DFT results

Task: estimate the DFT (PBEsol) result for WMo2Ru [Fm-3m].
Answer: unit-cell volume 240.8 Å³ and number of atoms in the cell 16

Task: estimate the r2SCAN meta-GGA result for AlGa3O6 [R3].
Answer: unit cell volume (hexagonal axes) 280.4 Å³ and number of atoms in the cell 30